First-principles data

formula & space group & functional & largest on-site spin moment [μ_B] \\
\hline
TiAuCl$_6$ & P$\bar{1}$, triclinic & HSE06+D3(BJ) & 0.446 \\